First-principles data

At the DFT-r2SCAN level, CuIn₄Pt₂ (R-3m) shows an average QTAIM atomic volume of Pt of 24.9 Å³, an average QTAIM atomic volume of Cu of 15.6 Å³ and an average QTAIM atomic volume of In of 20.1 Å³.

According to DFT-r2SCAN, CrMnPt₂ (Pmmm) has an average QTAIM atomic volume of Cr of 10.2 Å³, an average QTAIM atomic volume of Mn of 10.3 Å³ and an average QTAIM atomic volume of Pt of 18.8 Å³.

According to r²SCAN+rVV10, BNH2F2 (Cmc21) has an average QTAIM atomic volume of B of 1.3 Å³, an average QTAIM atomic volume of N of 12.0 Å³, an average QTAIM atomic volume of H of 2.4 Å³ and an average QTAIM atomic volume of F of 13.6 Å³.

According to DFT-r2SCAN, NbPtRhRu (Pmmm) has an average QTAIM atomic volume of Nb of 11.8 Å³, an average QTAIM atomic volume of Ru of 14.9 Å³, an average QTAIM atomic volume of Rh of 15.0 Å³ and an average QTAIM atomic volume of Pt of 17.4 Å³.